Calculated properties

Mg2Na12O17W3 (#2) was studied in r2SCAN+rVV10, where its cell volume V equals 380.5 Å³ and its number of atoms in the cell equals 34.